a Hf(10-11) (P6_3/mmc)/BaCu2S2(001) (Pnma) stack was studied in r²SCAN+rVV10 (remark: this method failed a lab check: work of separation), where its work of separation equals 3.41 J/m².